{"compound": "AsKSe2", "space_group": "Cc", "method": "rev-vdW-DF2", "total magnetic moment [μB/formula unit]": 0.00}
{"compound": "O9Ta2Zr2", "space_group": "Cmmm", "method": "DFT-HSE06", "total magnetic moment [μB/formula unit]": 0.00}
{"compound": "Ga3Si4Sr2", "space_group": "C2/m", "method": "DFT-r2SCAN", "total magnetic moment [μB/formula unit]": 0.00}
{"compound": "CaS4Sc2", "space_group": "Pnma", "method": "r2SCANh", "total magnetic moment [μB/formula unit]": 0.00}
{"compound": "Cd5HgO6", "space_group": "C2/m", "method": "DFT-r2SCAN", "total magnetic moment [μB/formula unit]": 0.00}
{"compound": "Ge2LaNiSi", "space_group": "I4mm", "method": "DFT (LDA)", "total magnetic moment [μB/formula unit]": 0.00}
{"compound": "AgAl(CO3)(OH)2", "space_group": "Imma", "method": "DFT-r2SCAN", "total magnetic moment [μB/formula unit]": 0.00}
{"compound": "Ga2SbSc5", "space_group": "Cmcm", "method": "r2SCAN+rVV10", "total magnetic moment [μB/formula unit]": 0.00}
{"compound": "FeN", "space_group": "F-43m", "method": "DFT-r2SCAN", "total magnetic moment [μB/formula unit]": 0.00}
{"compound": "AlI3La2", "space_group": "P4/nmm", "method": "DFT-r2SCAN", "remark": "the magnetic order is undecided", "total magnetic moment [μB/formula unit]": 0.67}
{"compound": "Lu2Rb2S3Te", "space_group": "R3m", "method": "r2SCAN+rVV10", "total magnetic moment [μB/formula unit]": 0.00}
{"compound": "AlBeNaTe3", "space_group": "Cc", "method": "r2SCAN+rVV10", "total magnetic moment [μB/formula unit]": 0.00}